According to r2SCAN, NaCl-type InTe has a unit cell volume of 239.8 Å³ and a number of atoms in the cell of 8.